{"compound": "MnPt7", "space_group": "No. 225", "method": "r²SCAN", "ΔEf [eV per atom]": -0.27}
{"compound": "CuSn6Y2", "space_group": "No. 65", "method": "r²SCAN", "elastic modulus c11 [GPa]": 118, "elastic modulus c12 [GPa]": 37.4, "elastic modulus c13 [GPa]": 57.8, "elastic modulus c22 [GPa]": 106, "elastic modulus c23 [GPa]": 39.2, "elastic modulus c33 [GPa]": 105}
{"compound": "NaSrInBr4", "space_group": "Imma", "method": "r²SCAN+rVV10", "energy above hull (E_hull) [meV/atom]": 90, "cohesion energy [eV per atom]": 3.34, "theoretical density [g cm⁻³]": 3.74}
{"compound": "Cr3V4", "space_group": "No. 166", "method": "r²SCAN", "remark": "The state that began with all its spins parallel has lost its moments, and lies 16 meV per spin above this order in r2SCAN, which is far less than parallel spins do in the model. So its spins don't follow the model, and none of these values can be relied on", "magnetic ordering temperature in the mean-field approximation [K]": 1570, "Weiss constant θ [K]": -1990, "maximum magnon velocity v_max [km/s]": 57}
{"compound": "NSiZr2", "space_group": "No. 166", "method": "MS0", "volume per atom [Å³/atom]": 15.6}
{"compound": "HfCoRu2C", "space_group": "P4/mmm", "method": "r²SCAN", "Co NQCC (absolute value) [MHz]": 20.7, "highest pure quadrupole resonance frequency of cobalt [MHz]": 4.44, "ruthenium electric field gradient (Vzz) [×10²¹ V/m²]": -4.49, "EFG asymmetry parameter η at the Ru site": 0.52, "Ru NQCC (absolute value) [MHz]": 50.0, "highest pure quadrupole resonance frequency of ruthenium [MHz]": 14.3}
{"compound": "BaLa2PtO5", "space_group": "P4/mbm", "system": "La vacancy", "method": "r²SCAN with HSE06 band edges", "remark": "further charges may be stable", "(-2/-3) defect level above the top of the valence band [eV]": 0.83, "(-2/-3) defect level below the bottom of the conduction band [eV]": 2.84}
{"compound": "Cd4O8SiSn", "space_group": "No. 10", "system": "under 3 GPa pressure", "method": "PBEsol", "volume per atom [Å³/atom]": 11.6}
{"compound": "Ba3GaIn2Mg3", "space_group": "No. 189", "system": "ε_biax = +2% in the (11-20) plane", "method": "r²SCAN", "volume per atom [Å³/atom]": 33.4}
{"compound": "monoclinic Nb2O6Sr", "system": "strontium vacancy", "method": "r²SCAN with HSE06 band edges", "unpaired-spin count for q = +4": 0.00, "unpaired-spin count for q = +3": 1, "unpaired-spin count for q = +2": 2, "unpaired-spin count for q = +1": 1, "unpaired-spin count for q = 0": 0.00, "unpaired-spin count for q = -2": 0.00}
{"compound": "In2O5Sn", "space_group": "No. 63", "method": "r²SCAN with HSE06 band edges", "Fermi-level limit for hole doping measured upward from the top of the valence band [eV]": 2.11, "EC − EF at the n-type dopability limit [eV]": -0.93}
{"compound": "Ir2SnU2", "space_group": "No. 127", "method": "r²SCAN", "electronic density of states at the Fermi level N(EF) [per eV per atom]": 1.35}
{"compound": "Zr2NbVO8F2", "space_group": "Cm", "method": "PET-OMAD-S (machine-learned potential)", "volume per atom [Å³/atom]": 14.0}
{"compound": "KIrSe2", "space_group": "R-3m", "method": "GAM", "hole eff. mass (directional harmonic avg.) [m₀]": 0.995}
{"compound": "ordered Hf0.75Ti0.25As", "space_group": "No. 156", "method": "LDA", "density of electronic states g(E) within roughly 0.4 eV on either side of the Fermi level [states/eV per atom]": 0.382}
{"compound": "Ti3PdPtIn3", "space_group": "P-6", "method": "r²SCAN", "⟨V_Bader⟩(Ti) [Å^3]": 11.3, "⟨V_Bader⟩(Pd) [Å^3]": 21.3, "⟨V_Bader⟩(Pt) [Å^3]": 23.2, "⟨V_Bader⟩(In) [Å^3]": 22.2}